Calculations on YBiTe3 in R-3m with r2SCAN yield a density of 6.21 g/cm³, an energy above competing phases of 37 meV/atom and a cohesive energy of 3.59 eV/atom. In experiments on YBiTe3 (Bi2Te2S type, R-3m), the density is 6.7 g/cm³ (X-ray density).
Calculations on Zn2Mn3O5 in Cm with r2SCAN+U yield a density of 4.93 g/cm³ and an energy above competing phases of 14 meV/atom.